Formula; Symmetry; Theory; Electronic DOS at the Fermi energy [per eV per atom]
cubic SrNi4Sb12; Im-3, cubic; r²SCAN; 0.66
Ba6Ir5O16; Cmce; r²SCAN; 0.27